With r2SCAN, we obtain for Cu2HfSn [P63/mmc] a R(450 nm) of 58 %, a R(550 nm) of 54 %, a R(633 nm) of 52 % and a R(650 nm) of 52 %.